Within r²SCAN, BaInP (P3m1) is found to have a unit-cell volume of 94.42 Å³ and a number of formula units Z of 1. SnPb2SSe2 (P-3m1, trigonal) was studied in r²SCAN, where its volume of the conventional unit cell (6 atoms) equals 166.9 Å³.